Formula	Space group	Theory	Result
SrZnSn	P6_3/mmc, no. 194	DFT-r2SCAN	solar energy absorption of an opaque layer 49 %; VLT (10 nm film) 23 %; bandwidth of hyperbolic dispersion 0.00 eV; mean imaginary part of the interband dielectric function from 800 to 2500 nm 11
antiferrodistortive ETO	-	DFT-r2SCAN	solar energy absorption of an opaque layer 79 %; VLT (10 nm film) 93 %; bandwidth of hyperbolic dispersion 0.00 eV; mean imaginary part of the interband dielectric function from 800 to 2500 nm 9.9
BaBr3	P21/m	r2SCAN+rVV10	solar energy absorption of an opaque layer 63 %; bandwidth of hyperbolic dispersion 3.07 eV; mean imaginary part of the interband dielectric function from 800 to 2500 nm 0.00
ordered HfTe1.5Se0.5	P-3m1, no. 164	r2SCAN+rVV10	solar energy absorption of an opaque layer 60 %; VLT (10 nm film) 41 %; bandwidth of hyperbolic dispersion 0.00 eV; mean imaginary part of the interband dielectric function from 800 to 2500 nm 8.5
PaAgSbN	P4/nmm, no. 129	DFT-r2SCAN	solar energy absorption of an opaque layer 50 %; VLT (10 nm film) 22 %; bandwidth of hyperbolic dispersion 0.00 eV; mean imaginary part of the interband dielectric function from 800 to 2500 nm 16
ZrRh3B	Pm-3m, no. 221	DFT-r2SCAN	solar energy absorption of an opaque layer 46 %; VLT (10 nm film) 24 %; mean imaginary part of the interband dielectric function from 800 to 2500 nm 27
Ti3Pd4P4	Pm, no. 6	DFT-r2SCAN	solar energy absorption of an opaque layer 46 %; VLT (10 nm film) 21 %; bandwidth of hyperbolic dispersion 0.00 eV; mean imaginary part of the interband dielectric function from 800 to 2500 nm 33
Hg2AuInS4	I-42m	r2SCAN+rVV10	solar energy absorption of an opaque layer 73 %; VLT (10 nm film) 55 %; bandwidth of hyperbolic dispersion 0.00 eV; mean imaginary part of the interband dielectric function from 800 to 2500 nm 3.7
Ca2AuAs2	C2/m, no. 12	DFT-r2SCAN	solar energy absorption of an opaque layer 60 %; VLT (10 nm film) 32 %; bandwidth of hyperbolic dispersion 0.00 eV; mean imaginary part of the interband dielectric function from 800 to 2500 nm 5.3
CaMgSb2	Pnma	r2SCAN+rVV10	solar energy absorption of an opaque layer 56 %; VLT (10 nm film) 44 %; bandwidth of hyperbolic dispersion 0.00 eV; mean imaginary part of the interband dielectric function from 800 to 2500 nm 19
GdAuPb	F-43m	DFT-r2SCAN	solar energy absorption of an opaque layer 48 %; VLT (10 nm film) 21 %; mean imaginary part of the interband dielectric function from 800 to 2500 nm 19